Crystal & Symmetry & Method & Wavenumber of the most intense infrared band [cm⁻¹] & Integrated IR intensity (strongest peak) [km/mol] & Combined IR intensity of all vibrational modes [km/mol] & Frequency of the highest polar LO mode [cm⁻¹] \\
\hline
monoclinic silicon diphosphate & - & r2SCAN & 1161 & 878 & 9404 & 1330 \\
ScTaO$_{4}$ (scandium orthotantalate) & P2$_{1}$/c & r2SCAN & 286 & 1678 & 9534 & 785 \\
NaI·2H$_{2}$O & P$\bar{1}$ & r2SCAN+rVV10 and r2SCAN & 3585 & 1517 & 5238 & 3657 \\
ScTiTaO$_{6}$ & P4$_{2}$nm & r2SCAN & 184 & 5720 & 16800 & 813 \\
SrZrF6 & Cmme & r2SCAN & 476 & 604 & 2604 & 612 \\
MgZnSe$_{2}$ & R3m & r2SCAN+rVV10 and r2SCAN & 298 & 348 & 918 & 340 \\
Cu$_{2}$NiSiO$_{5}$ & C2/m & r2SCAN+U and HSE06 & 946 & 844 & 5166 & 1017 \\
HgZnS2 & I-42d & r2SCAN & 226 & 711 & 1318 & 330 \\
SrCaAs$_{2}$ & P$\bar{6}$2m & r2SCAN+rVV10 and r2SCAN & 200 & 259 & 773 & 237 \\
CaNiPd3O8 & R-3m & r2SCAN+U and HSE06 & 529 & 4935 & 7416 & 647 \\
PdSeO$_{3}$ (palladium(II) selenite) & C2/m & r2SCAN+rVV10 and r2SCAN & 732 & 647 & 2038 & 830 \\
Cs$_{2}$MnSe$_{2}$ & Ibam & r2SCAN+rVV10 and HSE06 & 199 & 216 & 521 & 234 \\